First-principles data

Ga2 I6 Pb1 [R3]; r2SCAN+rVV10; VB1–VB2 splitting: 0.71 eV